Calculated properties

DFT-r2SCAN run on CaZrIr₂Al (No. 119) finished: average Ca Bader charge = 1.42 e, average Zr Bader charge = 1.55 e, average Ir Bader charge = -2.35 e, average Al Bader charge = 1.73 e
r²SCAN+rVV10 with HSE06 band edges run on orthorhombic BaBr₂(001) on cubic ZrO₂(111) finished: valence band offset of BaBr₂ with respect to ZrO₂ = 1.04 eV, conduction band offset of BaBr₂ with respect to ZrO₂ = 1.23 eV
DFT-r2SCAN run on K₄YNp₃O₁₂ (No. 229) finished: formation energy per atom = -2.99 eV atom⁻¹
DFT-r2SCAN run on ScPd7Au4 (P-1) finished: Sc 3d contribution to N(EF) in states per eV per Sc atom = 0.16, Pd 4d contribution to N(EF) in states per eV per Pd atom = 0.30, Au 5d contribution to N(EF) in states per eV per Au atom = 0.084